Calculated properties

## RbAuTe [Pmma]
r2SCAN+rVV10 results
isochoric specific heat capacity (298 K): 0.179 J/(g K)

## hexagonal barium aluminate [P6₃]
r2SCAN results
isochoric specific heat capacity (298 K): 0.483 J/(g K)